r²SCAN+U gives Cu₅Mn₂O₁₈P₄ (C2, monoclinic) a computed minimum direct band gap of 0.96 eV.

HSE06 hybrid DFT gives ordered Cs₀.₅K₀.₅CdAs (C2/m, monoclinic) a mean atomic volume of 33 Å3/atom.

r2SCAN meta-GGA gives InCu₃Ba₂Ge₄ (P4̄m2, tetragonal) a D(EF) of 0.34 per eV per atom.

r2SCAN meta-GGA predicts that CoMg₃Sc₄ (P4/mmm, tetragonal) has a volume-normalized absorption cross section of a small nanosphere in water (400–700 nm) of 22 μm²/μm³ and a volume-normalized absorption cross section of a small nanosphere in water (700–1350 nm) of 6.7 μm²/μm³.

r²SCAN+rVV10 gives Zr₂La₂O₅Te₂ (I4/mmm, tetragonal) a hole effective mass mh* in the (001) plane of 0.38 m₀.

r2SCAN meta-GGA predicts that Ga₂TiMg (P4/mmm, tetragonal) has a ρ_calc of 5.431 g/cc, an average nearest-neighbor distance of 2.818 Å, a lattice parameter a of 4.079 Å, a lattice constant c of 3.889 Å and an average Ti-site bond length (12 nearest neighbors) of 2.840 Å.

r2SCAN meta-GGA gives Hf₅CaN₆ (C2/m, monoclinic) a Hf–N nearest-neighbor distance of 2.22 Å and a Ca–N nearest-neighbor distance of 2.34 Å.

r²SCAN+rVV10 gives CsAgMnTe2 (Cmme) a m*_DOS (electrons) of 0.56 m₀, a conduction band effective density of states Nc at 300 K of 1.1e+19 cm^-3, a splitting between the lowest CB and the next like-spin CB of 0.18 eV, a mh* of 1.6 m₀, a density of states effective mass of holes of 2.7 m₀ and a hole effective density of states (Nv) at 300 K of 1.1e+20 cm^-3.

r²SCAN+rVV10 predicts that InHF₄ (C2/c, monoclinic) has a computed minimum direct band gap of 5.14 eV.

r2SCAN meta-GGA predicts that Au₄HfSc (P4/mmm, tetragonal) has a G-modulus of 60.2 GPa, an elastic modulus (E) of 160 GPa, a lateral contraction ratio ν of 0.33, a ρ_calc of 15.3 g/cc, a modulus of hydrostatic compression of 152 GPa and a universal anisotropy index (5G_V/GR + KV/KR − 6) of 1.7.

HISS predicts that ScCo6Ge6 (P6/mmm) has a mean density of states in a window of roughly ±0.4 eV centred on EF of 0.252 states/eV per atom.

DFT (PBEsol) gives Zn₂Fe (I4/mmm, tetragonal) (↑↑↓ spin order) a mean density of states in a window of roughly ±0.4 eV centred on EF of 0.676 states/eV per atom, a spin polarization P close to the Fermi level of -12.05 %, a largest atomic spin magnetic moment of 2.274 μ_B and an energy referenced to the calculation started from parallel spins of 186.5 meV per Fe atom.

r²SCAN+rVV10 predicts that C₁₃H₁₁ClO₃S (P1̄, triclinic) has an average electron effective mass of 10.00 m₀.

r2SCAN meta-GGA predicts that MnHf2MoN2 (P4mm) (remark: the magnetic order is undecided) has a maximum on-site magnetic moment of 2.30 μ_B, a Js of 0.00 T, a spin polarization ratio at the Fermi energy (absolute value) of 0.00 % and a ferromagnetic stabilization energy relative to the lowest competing magnetic order of -1 meV per magnetic atom.

r2SCAN meta-GGA predicts that ordered Ni₃Ga₀.₂Al₀.₈ (P4/mmm, tetragonal) has a mean Bader effective charge QB of Ni of -0.58 e, a mean Bader effective charge QB of Ga of 0.46 e and a mean Bader effective charge QB of Al of 2.05 e.

r2SCAN meta-GGA gives TiNa₂PoO₆ (R3, rhombohedral) an average electron effective mass of 0.76 m₀.